DFT results

## Cu2Nb3S6 (space group P3m1)
r2SCAN+rVV10 results
energy above hull (E_hull): 106 meV per atom
cohesive energy of the solid: 5.28 eV per atom
density of states at the Fermi energy: 0.35 per eV per atom
γ_bare: 9.1 mJ/(mol K²)
ρ_calc: 5.23 g/cm^3

## Y2Pt9Al (space group Cmmm)
r2SCAN results
energy above hull (E_hull): 43 meV per atom
cohesive energy of the solid: 6.15 eV per atom
density of states at the Fermi energy: 0.49 per eV per atom
γ_bare: 14.0 mJ/(mol K²)
ρ_calc: 15.21 g/cm^3
ΔE_f with SOC: -0.880 eV per atom

## glassy Te-As-Ge (21 at.% As and 5 at.% Ge, balance Te)
r2SCAN+rVV10 results
remark: a learned potential made the glass
vibrational entropy at 300 K: 5.87 k_B per atom
ZPVE: 19.0 meV per atom

## Ca3PdN (space group Pm-3m, #221)
r2SCAN results
energy above hull (E_hull): 58 meV per atom
cohesive energy of the solid: 3.78 eV per atom
density of states at the Fermi energy: 0.47 per eV per atom
γ_bare: 5.55 mJ/(mol K²)
ρ_calc: 3.67 g/cm^3

## Ti5Ga2Sb2 (space group Cmce, #64)
r2SCAN results
energy above hull (E_hull): 31 meV per atom
cohesive energy of the solid: 4.36 eV per atom
density of states at the Fermi energy: 0.67 per eV per atom
γ_bare: 14.31 mJ/(mol K²)
ρ_calc: 6.31 g/cm^3
ΔE_f with SOC: -0.565 eV per atom

## La3RhZn3SnGe (space group P-6)
PBEsol+DMFT results
electronic specific heat coefficient: 9.351 mJ/(mol K²)

## BaO (space group P6_3/mmc, #194)
r2SCAN results
entropy (298.15 K): 68.90 J/(mol K)
measured: BaO (Fm-3m): standard entropy 70.42 J/(mol K) (298 K)

## Ni3GaP3 (space group Imm2, #44)
a learned potential, harmonic, at constant volume, without any electrons' part, on a structure that the potential relaxed and DFT didn't results
harmonic heat capacity at 298 K by a learned potential: 152.6 J/(mol K)

## La8SnBi3Te4 (space group R-3m, #166)
r2SCAN+rVV10 results
energy above hull (E_hull): 7 meV per atom
cohesive energy of the solid: 5.00 eV per atom
density of states at the Fermi energy: 0.43 per eV per atom
γ_bare: 16.3 mJ/(mol K²)
ρ_calc: 7.01 g/cm^3
ΔE_f with SOC: -1.555 eV per atom

## rock-salt VC (space group Fm-3m)
PBEsol+DMFT results
electronic specific heat coefficient: 3.108 mJ/(mol K²)
measured: Sommerfeld coefficient 3.14 mJ/(mol K²) (nearly stoichiometric, composition closest to 1:1)

## KSrCu2Cl6 (space group P-1, #2)
r2SCAN+rVV10 results
energy above hull (E_hull): 104 meV per atom
cohesive energy of the solid: 3.52 eV per atom
density of states at the Fermi energy: 0.93 per eV per atom
γ_bare: 21.9 mJ/(mol K²)
ρ_calc: 2.67 g/cm^3

## TlAg3MnSe4 (space group P-43m, #215)
r2SCAN+rVV10 results
energy above hull (E_hull): 126 meV per atom
cohesive energy of the solid: 3.15 eV per atom
density of states at the Fermi energy: 0.42 per eV per atom
γ_bare: 9.00 mJ/(mol K²)
ρ_calc: 6.14 g/cm^3
ΔE_f with SOC: -0.231 eV per atom

## YNi4Al8 (space group I4/mmm, #139)
r2SCAN results
energy above hull (E_hull): 6 meV per atom
cohesive energy of the solid: 4.58 eV per atom
density of states at the Fermi energy: 0.33 per eV per atom
γ_bare: 10.3 mJ/(mol K²)
ρ_calc: 4.87 g/cm^3

## Ti2Ni8IrPtAl4 (space group P4/mmm)
r2SCAN, harmonic results
ratio of the frequencies just above and just below the lowest phonon gap in r2SCAN (1 for a gapless spectrum): 1
phonon zero-point energy computed with the r2SCAN functional: 40.3 meV per atom
phonon entropy at 298 K calculated with r2SCAN: 437 J/(mol K)

## CaSc2Se4 (space group P2/m, #10)
r2SCAN+rVV10 results
isochoric molar heat capacity at 50 K: 49.0 J/(mol K)
isochoric molar heat capacity at 100 K: 112.0 J/(mol K)
isochoric molar heat capacity at 200 K: 154.0 J/(mol K)
isochoric molar heat capacity at 298 K: 164.5 J/(mol K)
isochoric molar heat capacity at 600 K: 172.2 J/(mol K)
isochoric molar heat capacity at 1000 K: 173.6 J/(mol K)

## CuAuAl2 (space group Pmm2, #25)
r2SCAN results
energy above hull (E_hull): 135 meV per atom
cohesive energy of the solid: 3.87 eV per atom
density of states at the Fermi energy: 0.25 per eV per atom
γ_bare: 2.32 mJ/(mol K²)
ρ_calc: 8.78 g/cm^3
ΔE_f with SOC: -0.260 eV per atom

## Ra3Am2MoO9 (space group P-3m1, #164)
r2SCAN results
energy above hull (E_hull): 14 meV per atom
cohesive energy of the solid: 5.56 eV per atom
density of states at the Fermi energy: 0.31 per eV per atom
γ_bare: 10.9 mJ/(mol K²)
ρ_calc: 9.41 g/cm^3
ΔE_f with SOC: -2.913 eV per atom

## Pt2CuSi4 (space group Cc)
r2SCAN results
energy above hull (E_hull): 95 meV per atom
cohesive energy of the solid: 5.16 eV per atom
density of states at the Fermi energy: 0.23 per eV per atom
γ_bare: 3.78 mJ/(mol K²)
ρ_calc: 8.45 g/cm^3
ΔE_f with SOC: -0.309 eV per atom

## Ca2Cu3ZnGe4 (space group P-4m2)
r2SCAN results
energy above hull (E_hull): 31 meV per atom
cohesive energy of the solid: 3.67 eV per atom
density of states at the Fermi energy: 0.32 per eV per atom
γ_bare: 7.6 mJ/(mol K²)
ρ_calc: 5.92 g/cm^3

## Ag7BiF12 (space group R-3, #148)
r2SCAN results
energy above hull (E_hull): 99 meV per atom
cohesive energy of the solid: 3.06 eV per atom
density of states at the Fermi energy: 0.47 per eV per atom
γ_bare: 22.2 mJ/(mol K²)
ρ_calc: 6.40 g/cm^3
ΔE_f with SOC: -1.381 eV per atom

## Ti2Fe3Pt4 (space group C2/m, #12)
r2SCAN results
energy above hull (E_hull): 76 meV per atom
cohesive energy of the solid: 5.73 eV per atom
density of states at the Fermi energy: 0.60 per eV per atom
γ_bare: 12.60 mJ/(mol K²)
ρ_calc: 13.45 g/cm^3
ΔE_f with SOC: -0.604 eV per atom

## Sr2Pd4Si3 (space group I-4m2, #119)
PBEsol+DMFT results
electronic specific heat coefficient: 16.011 mJ/(mol K²)

## BaTiN2 (space group P4/nmm, #129)
PBEsol results
lowest q = 0 optical phonon frequency ν_opt (minus sign if imaginary): 80.30 cm-1
mean coefficient of linear thermal expansion at T = 300 K: 8.166 ×10⁻⁶ K⁻¹
heat-capacity-weighted average of the mode Grüneisen parameters at 300 K: 1.260
heat capacity at constant pressure (300 K): 79.80 J/(mol K)
entropy (298.15 K): 90.48 J/(mol K)

## Ti3NbC (space group C2/m, #12)
r2SCAN, harmonic results
ratio of the frequencies just above and just below the lowest phonon gap in r2SCAN (1 for a gapless spectrum): 1.04
phonon zero-point energy computed with the r2SCAN functional: 50.6 meV per atom
phonon entropy at 298 K calculated with r2SCAN: 123.0 J/(mol K)

## La3Ni2In7 (space group Cmmm, #65)
a learned potential, harmonic, at constant volume, without any electrons' part, on a structure that the potential relaxed and DFT didn't results
harmonic heat capacity at 298 K by a learned potential: 290 J/(mol K)

## MnPt5 (space group C2/m, #12)
r2SCAN results
energy above hull (E_hull): 41 meV per atom
cohesive energy of the solid: 5.59 eV per atom
density of states at the Fermi energy: 1.07 per eV per atom
γ_bare: 15.12 mJ/(mol K²)
ρ_calc: 18.86 g/cm^3
ΔE_f with SOC: -0.301 eV per atom

## RhCoPd2As2 (space group P-4m2, #115)
PBEsol+DMFT results
electronic specific heat coefficient: 2.520 mJ/(mol K²)

## Ni3Zn2Al (space group P4/mmm, #123)
r2SCAN results
energy above hull (E_hull): 3 meV per atom
cohesive energy of the solid: 3.81 eV per atom
density of states at the Fermi energy: 0.46 per eV per atom
γ_bare: 6.48 mJ/(mol K²)
ρ_calc: 7.94 g/cm^3

## Ru3PdGa4 (space group Pmmm)
r2SCAN results
energy above hull (E_hull): 2 meV per atom
cohesive energy of the solid: 4.74 eV per atom
density of states at the Fermi energy: 0.31 per eV per atom
γ_bare: 5.84 mJ/(mol K²)
ρ_calc: 10.46 g/cm^3

## Ti4Co2Al3Ga3 (space group I4/mmm, #139)
PBEsol+DMFT results
electronic specific heat coefficient: 36.60 mJ/(mol K²)

## Ag3MnSe4 (space group I-42m, #121)
r2SCAN+rVV10 results
energy above hull (E_hull): 158 meV per atom
cohesive energy of the solid: 3.14 eV per atom
density of states at the Fermi energy: 0.54 per eV per atom
γ_bare: 10.16 mJ/(mol K²)
ρ_calc: 5.84 g/cm^3

## CaRu2S2O4 (space group C2)
PBEsol+DMFT results
electronic specific heat coefficient: 16.434 mJ/(mol K²)